Computed values

Formula	Space group	Theory	Result
tetragonal BPtRh2Y	No. 123	r²SCAN	percent change in lattice parameter a per 1% change in volume 0.35; linear strain along c (%) per 1% increase in volume 0.31
monoclinic CaV2O6 (calcium metavanadate)	No. 12	r²SCAN	percent change in lattice parameter a per 1% change in volume 0.72; percent change in lattice parameter b per 1% change in volume 0.02; linear strain along c (%) per 1% increase in volume 0.14